DFT results

| Compound | Space group | Theory | Remark | Result |
|---|---|---|---|---|
| La₆GaFeO₂ | Fm3̄m | r2SCAN meta-GGA | not the ground state | cell volume (40 atoms) 1010 Å³ |
| MgZn₂BN₃ | P6₃mc | r2SCAN+rVV10 | - | volume of the unit cell (14 atoms) 164.5 Å³ |
| MgZn₃Te₄ | P4̄3m | RPBE | - | unit cell volume 254.3 Å³; number of formula units Z 1 |
| Fe2PdZn | Pmm2 | DFT (PBE) | - | volume of the unit cell 186.5 Å³; number of formula units Z 3 |
| Al₄Ga₃N₅As₂ | R3m | PW91 | - | unit-cell volume (hexagonal axes, Z = 3) 590.1 Å³ |
| SrSe | R3m | HSE06 hybrid DFT | - | volume of the conventional unit cell (hexagonal axes, Z = 6) 372.8 Å³ |
| LuIn₂GaO₆ | R3 | PET-MAD-S 1.6 (machine-learned potential) | - | volume of the unit cell (hexagonal axes, 30 atoms) 361.5 Å³ |
| TaAg₃ | Pm3̄m | DFT-LDA | - | unit cell volume (Z = 1) 66.58 Å³ |
| RuSb₁₆Si₁₆Te₄₇ | P1 | r2SCAN+rVV10 | - | volume of the unit cell 2514 Å³; number of atoms in the cell 80 |
| rock-salt tantalum carbide | - | rSCAN | - | unit cell volume (8 atoms) 88.56 Å³ |
| RbInGeBr₆ | P312 | DFT (PBEsol) | - | cell volume 327.9 Å³; number of atoms in the cell 9 |
| ScInN₂ | P4/nmm | DFT (PBE) | - | unit-cell volume 98.47 Å³; number of formula units Z 2 |
| As₆O₅Cl₈ | P1 | r2SCAN+D4 | - | conventional cell volume (19 atoms) 448.8 Å³ |
| FePt4Cd | P4/mmm | r2SCAN meta-GGA | - | volume of the conventional unit cell (Z = 1) 92.34 Å³ |
| C8Br8O2Te2 | P-1 | rVV10 | - | cell volume (20 atoms) 460.1 Å³; volume per atom 23.00 Å³ |
| BaPd(IO₃)₄ | P1 | rev-vdW-DF2 | - | unit cell volume (18 atoms) 292.1 Å³; volume per atom 16.23 Å³ |
| La₃YSi₈ | P4̄m2 | r2SCAN meta-GGA | - | conventional cell volume (Z = 1) 254.8 Å³ |
| LaRh₂B₂C | I4/mmm | r2SCAN meta-GGA | - | unit cell volume (Z = 2) 155.5 Å³ |
| MnFe₂B₄ | Immm | r2SCAN meta-GGA | - | unit cell volume (14 atoms) 110.9 Å³ |
| Ta₃W₅ | Pmm2 | r2SCAN meta-GGA | - | volume of the conventional unit cell 134.8 Å³; number of atoms in the cell 8 |
| AgLi2LaBi2 | P-3m1 | r2SCAN meta-GGA | - | unit cell volume (Z = 1) 147.1 Å³ |
| Gd₈Sc₈W₇TeO₄₈ | P1 | r2SCAN meta-GGA | - | cell volume (72 atoms) 892.8 Å³ |
| Ag₄(AsO₄)Cl | I4̄ | r2SCAN+rVV10 | - | unit cell volume 324.8 Å³; number of atoms in the cell 20 |
| Li₂HoYMg₂W₂N₈ | P1 | r2SCAN meta-GGA | - | cell volume V (Z = 1) 217.9 Å³ |
| ZrTa₅C₆ | C2/m | r2SCAN meta-GGA | - | cell volume (Z = 2) 273.9 Å³ |
| MnWSn | P6₃/mmc | SevenNet-0 (machine-learned potential) | - | cell volume (6 atoms) 101.8 Å³; volume per atom 16.96 Å³ |
| SnP₂S₇ | Aea2 | r2SCAN+rVV10 | - | cell volume V (Z = 4) 1010 Å³ |
| TaCr₃VN₅ | Cm | SCAN | - | unit cell volume 173.9 Å³; number of atoms in the cell 20; volume per atom 8.693 Å³ |
| Cd₂HfTiO₆ | R3 | DFT (PBE) | - | volume of the conventional unit cell (hexagonal axes) 370.2 Å³; number of atoms in the cell 30; volume per atom 12.34 Å³ |
| C15 NbCo2 | Fd-3m | DFT (PBE) | - | conventional cell volume (24 atoms) 304.6 Å³ |
| berlinite (AlPO4) | P3121 | PET-OMat-S+D3(BJ) (machine-learned potential) | - | cell volume (18 atoms) 232.9 Å³ |
| CaCo2O4 | P2/m | r2SCAN+rVV10 | - | unit cell volume (Z = 1) 73.36 Å³; volume per atom 10.48 Å³ |